Computed values

## P63/mcm Zr5Al3C(0001) on Fm-3m Na2Se(111)
r2SCAN+rVV10 results
minimum atom–atom distance between film and substrate: 2.68 angstrom

## orthorhombic NiSi (001)/cubic C (100) stack
r2SCAN+rVV10 results
minimum atom–atom distance between film and substrate: 1.90 angstrom
interfacial dipole: -1.30 eV

## fcc Pd (111)/palmierite-type Ba3P2O8 (0001) stack
r2SCAN+rVV10 results
minimum atom–atom distance between film and substrate: 2.77 angstrom
interfacial dipole: 2.42 eV

## fcc Th (100)/hexagonal Na3As (0001) stack
r2SCAN+rVV10 results
minimum atom–atom distance between film and substrate: 3.10 angstrom
interfacial dipole: 1.72 eV

## R-3m PtCoO2(0001) on Fm-3m CdO(100)
r2SCAN+rVV10 results
minimum atom–atom distance between film and substrate: 2.13 angstrom
interfacial dipole: 1.78 eV

## cubic YPd3 (111)/hexagonal MoSe2 (0001) stack
r2SCAN+rVV10 results
minimum atom–atom distance between film and substrate: 2.62 angstrom
interfacial dipole: -0.318 eV

## I-42d SiO2(100) on Cmc21 Sr2Nb2O7(010)
r2SCAN+rVV10 results
minimum atom–atom distance between film and substrate: 1.68 angstrom

## 1T-PtTe2 (0001)/rhombohedral AlF3 (01-12) stack
r2SCAN+rVV10 results
minimum atom–atom distance between film and substrate: 3.00 angstrom
interfacial dipole: -0.32 eV

## cubic TiN (100)/tetragonal Ba4Sb2O (001) stack
r2SCAN+rVV10 results
minimum atom–atom distance between film and substrate: 2.82 angstrom
interfacial dipole: 0.468 eV

## trigonal Sb2Te (0001)/cubic MnSe (100) stack
r2SCAN+rVV10 results
minimum atom–atom distance between film and substrate: 3.13 angstrom
interfacial dipole: -0.05 eV

## F-43m AlAs(100) on F-43m GaAs(100), fit 2
r2SCAN+rVV10 results
d_min across the interface: 2.44 angstrom
interfacial dipole: 0.07 eV

## hexagonal WC (10-10)/tetragonal AgGaSe2 (110) stack
r2SCAN+rVV10 results
minimum atom–atom distance between film and substrate: 1.94 angstrom
interfacial dipole: 1.04 eV

## tetragonal FeNi (001)/tetragonal AlInP2 (001) [zincblende (100)] stack
r2SCAN+rVV10 results
minimum atom–atom distance between film and substrate: 2.17 angstrom
interfacial dipole: 0.423 eV

## P63mc MoN(10-10) on I41/amd YSi2(001)
r2SCAN+rVV10 results
minimum atom–atom distance between film and substrate: 1.74 angstrom

## trigonal PtSe2 (0001)/tetragonal Ba2PbO4 (101) stack
r2SCAN+rVV10 results
minimum atom–atom distance between film and substrate: 1.85 angstrom
interfacial dipole: 1.73 eV

## cubic TiN (100)/monoclinic Cu2GeS3 (010) stack
r2SCAN+rVV10 results
minimum atom–atom distance between film and substrate: 2.43 angstrom
interfacial dipole: -2.31 eV

## trigonal Sc2C (0001)/trigonal GeO2 (10-10) stack
r2SCAN+rVV10 results
minimum atom–atom distance between film and substrate: 2.18 angstrom

## orthorhombic NiSi (001)/orthorhombic K2PtS2 (011) stack
r2SCAN+rVV10 results
minimum atom–atom distance between film and substrate: 2.28 angstrom
interfacial dipole: 2.79 eV

## cubic YIr2 (110)/perovskite LaRhO3 (100) stack
r2SCAN+rVV10 results
minimum atom–atom distance between film and substrate: 2.02 angstrom
interfacial dipole: 0.174 eV

## tetragonal NbP (001)/tetragonal Zr9S2 (001) stack
r2SCAN+rVV10 results
minimum atom–atom distance between film and substrate: 2.75 angstrom

## hexagonal Ta4AlC3 (0001)/hexagonal BN (0001) stack
r2SCAN+rVV10 results
minimum atom–atom distance between film and substrate: 2.24 angstrom
interfacial dipole: 1.48 eV

## Fm-3m MgSe(100) on Fd-3m Si(100), fit 2
r2SCAN+rVV10 results
minimum atom–atom distance between film and substrate: 2.46 angstrom
interfacial dipole: -1.57 eV

## fcc Au (111)/cubic K2Pt (111) stack
r2SCAN+rVV10 results
minimum atom–atom distance between film and substrate: 2.69 angstrom
interfacial dipole: 3.21 eV

## Cmcm ZrSi2(001) on Cmc21 Al4CO4(010)
r2SCAN+rVV10 results
minimum atom–atom distance between film and substrate: 1.74 angstrom
interfacial dipole: -0.27 eV